Computed values

Al2FeF9(0001) surface [P-3m1, no. 164], terminated by half a layer of F, with Al beneath, from the bulk band edges by HSE06 hybrid DFT → surface electron affinity χ 7.36 eV